Computed values

PBEsol predicts that orthorhombic Zr$_5$VNb$_6$ (space group Imm2) has a unit cell volume of 452.4 Å³ and a number of atoms in the cell of 24. r²SCAN gives monoclinic KBPO$_4$F (space group Cc) a volume of the unit cell of 411.8 Å³ and a number of atoms in the cell of 32.